Calculated properties

Gd3AlTa4O12 in Pm, (001) surface / r²SCAN (remark: may be polar) / surface energy 1.66 J/m²
RbNbTe2 in P-6m2 / r²SCAN / hole effective mass in the Fröhlich model 0.69 m_e / electron Fröhlich mass 0.75 m_e
BaPdAl9 in P6_3/mmc / r²SCAN / single-crystal elastic constant C11 105 GPa / single-crystal elastic constant C12 48.7 GPa / single-crystal elastic constant C13 52.5 GPa / single-crystal elastic constant C33 171 GPa / single-crystal elastic constant C44 47.9 GPa
CaPr2 in I4/mmm, (103) face / r²SCAN / work function φ 3.09 eV